In4Al2PAs5 (P3m1)
functional: r2SCAN+rVV10
harmonic average of the effective mass of holes over crystal directions: 0.179 m₀

Cu2BiScSe4 (I-42m)
functional: DFT-LDA
harmonic average of the effective mass of holes over crystal directions: 0.613 m₀

CrSiSe3 (R-3)
functional: mBJ
remark: doubtful
harmonic average of the effective mass of holes over crystal directions: 0.611 m₀

Al7PAs2Sb4 (R3m), P = 4 GPa
functional: mTASK
harmonic average of the effective mass of holes over crystal directions: 0.330 m₀

cristobalite-type germanium dioxide (P4_12_12), (100) plane strained biaxially by +2.4%, remaining dimensions unchanged
functional: DFT (PBEsol)
harmonic average of the effective mass of holes over crystal directions: 2.937 m₀
E_strained − E_unstrained: 1.682 meV per atom
avg. in-plane stress (+ = tension): 1.113 GPa

C6H12N2PdS4 (P-1), -3% biaxial strain in the (100) plane
functional: r2SCAN+rVV10
harmonic average of the effective mass of holes over crystal directions: 2.488 m₀
E_strained − E_unstrained: 1.317 meV per atom
avg. in-plane stress (+ = tension): -0.498 GPa

CIN (Pmmn)
functional: PBEsol+D3(BJ)
harmonic average of the effective mass of holes over crystal directions: 1.186 m₀

In5GaP6 (P31m)
functional: DFT (PBEsol)
harmonic average of the effective mass of holes over crystal directions: 0.163 m₀
shear modulus (VRH average): 34.28 GPa
VRH Young's modulus: 88.26 GPa
C11: 118.5 GPa
C12: 49.70 GPa

CsLiZnTe2 (I-4m2)
functional: HLE16
harmonic average of the effective mass of holes over crystal directions: 0.861 m₀

ordered Na2CuP0.5Sb0.5 (Amm2)
functional: r2SCAN+SOC
harmonic average of the effective mass of holes over crystal directions: 0.547 m₀

ordered Sc0.2Ga0.8N (I4/m)
functional: TASK
remark: doubtful
harmonic average of the effective mass of holes over crystal directions: 0.581 m₀

YGaAl2N4 (Cm)
functional: TASK
harmonic average of the effective mass of holes over crystal directions: 1.590 m₀

cadmium metastannate (R3c)
functional: DFT-LDA
harmonic average of the effective mass of holes over crystal directions: 2.182 m₀

Ag2LiSbSe4 (I-42m)
functional: rMS-RPBEl
remark: doubtful: the gap is so narrow that the bands may be inverted
harmonic average of the effective mass of holes over crystal directions: 0.205 m₀

B-tantalum pentoxide, -4.5% [100] uniaxial strain, lateral dimensions fixed
functional: r2SCAN meta-GGA
remark: doubtful
harmonic average of the effective mass of holes over crystal directions: 3.633 m₀

ordered MgS0.8Se0.2 (I4/mmm)
functional: SG4
harmonic average of the effective mass of holes over crystal directions: 0.456 m₀
shear modulus (VRH average): 53.10 GPa
VRH Young's modulus: 129.4 GPa
C11: 146.5 GPa
C12: 43.91 GPa

Pb3In4O9 (R32), on the lattice of Ba3In4O9
functional: DFT (PBEsol)
harmonic average of the effective mass of holes over crystal directions: 1.669 m₀

AuIrS2 (R-3m)
functional: DFT (PBEsol)
harmonic average of the effective mass of holes over crystal directions: 0.584 m₀
shear modulus (VRH average): 38.86 GPa
VRH Young's modulus: 106.4 GPa
C11: 177.3 GPa
C12: 78.81 GPa

C5FeO5 (C2/c), biaxially strained by -2% in the (001) plane
functional: r2SCAN+rVV10
remark: doubtful
harmonic average of the effective mass of holes over crystal directions: 5.745 m₀

CuGe2O5 (P-1), with the lattice vectors of CdGe2O5
functional: AK13
remark: doubtful
harmonic average of the effective mass of holes over crystal directions: 5.484 m₀

C3Cl3N3 (C2/c), at 4 GPa
functional: r2SCAN+D4
harmonic average of the effective mass of holes over crystal directions: 1.377 m₀

GeH3Cl (Cmc21)
functional: DFT-LDA
harmonic average of the effective mass of holes over crystal directions: 0.989 m₀

BaAl2GeO6 (R-3)
functional: DFT-LDA
harmonic average of the effective mass of holes over crystal directions: 1.862 m₀

B2NP (Pmn2_1)
functional: GFN1-xTB (tight binding)
harmonic average of the effective mass of holes over crystal directions: 0.407 m₀
shear modulus (VRH average): 187.8 GPa
VRH Young's modulus: 442.8 GPa
Poisson's ratio (Voigt–Reuss–Hill average): 0.179
H_V (empirical estimate): 28.36 GPa

Mg2Si2P3Sb (C2)
functional: DFT (PBEsol)
harmonic average of the effective mass of holes over crystal directions: 0.287 m₀
shear modulus (VRH average): 27.09 GPa
VRH Young's modulus: 71.38 GPa
Poisson's ratio (Voigt–Reuss–Hill average): 0.318
polycrystalline longitudinal sound velocity: 5.879 km/s

CCl2F3I (Cmce)
functional: rev-vdW-DF2
harmonic average of the effective mass of holes over crystal directions: 1.416 m₀

MgZnSiO4 (Cm)
functional: WC
harmonic average of the effective mass of holes over crystal directions: 1.789 m₀

Bi2Si3O9 (P63/m), +0.75% biaxial strain in the (10-10) plane
functional: DFT (PBEsol)
harmonic average of the effective mass of holes over crystal directions: 2.090 m₀
E_strained − E_unstrained: 0.411 meV per atom
avg. in-plane stress (+ = tension): 0.923 GPa

ordered Sr2PBr0.5I0.5 (R-3m)
functional: r2SCAN+SOC
harmonic average of the effective mass of holes over crystal directions: 0.869 m₀

PbMg4Te3Se2 (C2/m)
functional: r2SCAN meta-GGA
harmonic average of the effective mass of holes over crystal directions: 0.430 m₀
ω_max(Γ) of the simulation cell: 244.0 cm^-1

Ag2Cu2TiSe4 (I-42m)
functional: DFT (PBEsol)
harmonic average of the effective mass of holes over crystal directions: 0.737 m₀
shear modulus (VRH average): 22.41 GPa
VRH Young's modulus: 60.03 GPa
C11: 90.51 GPa
C12: 41.65 GPa

indium vanadate-V, biaxially strained by +1% in the (100) plane
functional: DFT (PBEsol)
harmonic average of the effective mass of holes over crystal directions: 1.122 m₀
E_strained − E_unstrained: 1.423 meV per atom
avg. in-plane stress (+ = tension): 2.330 GPa